formula	symmetry	method	result
Sc2AsTe	R-3m	r2SCAN+rVV10	conventional cell volume (hexagonal axes) 272.4 Å³; number of formula units Z 3
rhombohedral GeC	R3̄m, rhombohedral	PET-OMat-S (machine-learned potential)	conventional cell volume (hexagonal axes) 150.8 Å³; number of atoms in the cell 12
Y2TeSe	P4mm	DFT (LDA)	conventional cell volume 100.4 Å³; number of atoms in the cell 4
monoclinic Sn₃Cu₃ZnSiP₈	C2, monoclinic	PET-MAD-S 1.6 (machine-learned potential)	conventional cell volume 657.8 Å³; number of atoms in the cell 32
monoclinic ordered Si₀.₅Sn₀.₅	Pm, monoclinic	DFT-PBE	conventional cell volume 222.3 Å³; number of atoms in the cell 8; volume per atom 27.79 Å³
cubic GaZnCa₂	Fm3̄m, cubic	PBEsol+D3	conventional cell volume 366.8 Å³; number of formula units Z 4; volume per atom 22.92 Å³
Mg3TiAg4	P4/mmm	DFT (LDA)	conventional cell volume (Z = 1) 134.4 Å³; volume per atom 16.80 Å³
Zn5Si28P4	P2/m	r2SCAN+rVV10	conventional cell volume (Z = 2) 1545 Å³
tetragonal Ru₂ZrHfAs₂	P4̄m2, tetragonal	DFT-HSE06	conventional cell volume 110.5 Å³; number of formula units Z 1
tetragonal MnNa₂SbCl	P4/nmm, tetragonal	r2SCAN+rVV10	conventional cell volume 240.5 Å³; number of atoms in the cell 10; volume per atom 24.05 Å³
PtCu3	R-3m	MACE-MPA-0 (machine-learned potential)	conventional cell volume (hexagonal axes) 316.7 Å³; number of formula units Z 6; volume per atom 13.19 Å³
triclinic C₁₂H₁₀Cl₂CuN₂O₅	P1̄, triclinic	r2SCAN+rVV10	conventional cell volume 652.8 Å³; number of atoms in the cell 64